hexagonal LaMgTl in #189
functional: DFT (r2SCAN)
cell volume (Z = 3): 257.8 Å³